Computed values

crystal & symmetry & case & functional & remark & highest phonon wavenumber at q = 0 (without LO–TO splitting) [1/cm] \\
\hline
Sn$_3$GeS$_4$Se$_4$ & P2/m, No. 10 & - & PET-MAD-S 1.6+D3(BJ) (machine-learned potential) & without LO-TO splitting & 334 \\
SnRuFeTi & F$\bar{4}$3m, No. 216 & - & DFT (r2SCAN) & without LO-TO splitting & 240 \\
AgTi$_2$ & I4/mmm, No. 139 & -1% uniaxial strain along [100] & GAM & without LO-TO splitting & 305 \\
GaZnPtRh & Pmmm, No. 47 & - & hybrid DFT (HSE06) & without LO-TO splitting & 229 \\
BaAu3Bi3 & P63/m & - & PET-MAD-S 1.6 (machine-learned potential) & without LO-TO splitting & 107 \\
NbNi$_2$Ge$_2$ & I4/mmm, No. 139 & - & hybrid DFT (HSE06) & without LO-TO splitting & 333 \\
IrTa & P4/mmm, No. 123 & - & HSEsol & without LO-TO splitting & 184 \\
BaGa2O3S & Imm2 & - & DFT (r2SCAN) & without LO-TO splitting & 776 \\
Al$_4$RuZr$_5$ & P4/mmm, No. 123 & - & DFT (PBEsol) & without LO-TO splitting & 290 \\
cesium hexachloroniobate(V) & R$\bar{3}$m, No. 166 & - & PET-MAD-S 1.6 (machine-learned potential) & without LO-TO splitting & 363 \\
KGeH & P2$_1$/m, No. 11 & - & r²SCAN+rVV10 & without LO-TO splitting & 1759 \\
HgPbSTe & Pmm2, No. 25 & on the lattice of CdHgSTe & PET-OMAD-S (machine-learned potential) & without LO-TO splitting & 294 \\
Pt$_5$Mn & P4/mmm, No. 123 & - & MACE-MPA-0 (machine-learned potential) & not the ground state; without LO-TO splitting & 235 \\
Al$_2$MoHf$_3$ & P$\bar{3}$m1, No. 164 & - & MACE-MPA-0 (machine-learned potential) & without LO-TO splitting & 286 \\
Bi$_2$TlCl$_7$ & P$\bar{1}$, No. 2 & - & r²SCAN+rVV10 & without LO-TO splitting & 280 \\
Ag2CdPbTe4 & I-42m & - & PET-OMat-S (machine-learned potential) & without LO-TO splitting & 133 \\